Calculated properties

MgP2O6 (C2/c), O and P on each other's sites, charge: 0 by r²SCAN (remark: ends as another defect, in which an exchanged atom lies far from the site that it was given) → energy to exchange two nearby atoms 10.66 eV
NdMg2Pd9 (P4/mmm), Mg and Nd on each other's sites, charge: 0 by r²SCAN → energy to exchange two nearby atoms -0.15 eV